Simulation summary

Compound & Symmetry & Functional & Result \\
\hline
AgCdInS$_{3}$ & Cm, no. 8 & r2SCAN+rVV10 & phonon entropy S$_{ph}$(50 K) 46.2 J/(mol K); phonon entropy S$_{ph}$(100 K) 96.6 J/(mol K); phonon entropy S$_{ph}$(200 K) 172.8 J/(mol K); phonon entropy S$_{ph}$(298 K) 226.2 J/(mol K); phonon entropy S$_{ph}$(600 K) 326.4 J/(mol K); phonon entropy S$_{ph}$(1000 K) 402.0 J/(mol K) \\
InZr3Te6 & P21/m & r2SCAN+rVV10 & distance to the convex hull 71 meV per atom; cohesive energy of the solid 4.44 eV per atom; Fermi-level density of states 0.27 per eV per atom; unrenormalized Sommerfeld coefficient γ$_{0}$ 6.4 mJ/(mol K²); density 6.32 g/cm3; formation energy with SOC -0.875 eV per atom \\